DFT results

| crystal | symmetry | theory | remark | result |
|---|---|---|---|---|
| Mg2InAlS4 | I-42m | r2SCAN meta-GGA | - | total spin moment per formula unit 0.00 μB |
| Mg2Eu | P63/mmc | r2SCAN meta-GGA | other calculations of this phase find no net moment | magnetic moment 7.52 μB/formula unit |